{"formula": "Au2SiTe3", "sg": "Cm", "xc": "WC", "electronic DOS in a window of about ±0.4 eV centered on the Fermi energy [states/eV per atom]": 0.388}
{"formula": "Cu2SiSe1.875S1.125", "sg": "Cc", "case": "random alloy", "xc": "HSE06", "calculated Eg [eV]": 1.73}